{"formula": "Cs3SbSe4", "sg": "Pnma", "xc": "r²SCAN+rVV10", "formation energy per atom [eV/atom]": -1.09}
{"formula": "SrGaUO₅", "sg": "C2/c, #15", "xc": "r²SCAN+U", "principal component of the electric field gradient at the strontium site [×10²¹ V/m²]": 12.8, "Sr-site field-gradient asymmetry parameter": 0.36, "absolute value of eQV_zz/h at the strontium nucleus [MHz]": 94.7, "highest Sr NQR frequency [MHz]": 15.6, "principal component of the electric field gradient at the gallium site [×10²¹ V/m²]": 3.02, "Ga-site field-gradient asymmetry parameter": 0.40}